First-principles data

Within r2SCAN+U, popovite (As2Cu5O10) (remark: with a line 82% as strong at 819 cm⁻¹) is found to have a wavenumber of the strongest IR band of 746 1/cm.